Within hybrid DFT (HSE06), Co2 Ge3 Nb3 W1 (Amm2, no. 38) (remark: doubtful) is found to have a mean atomic volume of 15.1 A^3/atom.
Within DFT-LDA, CaSnTe2 (C2/m) is found to have a mean atomic volume of 30.6 A^3/atom.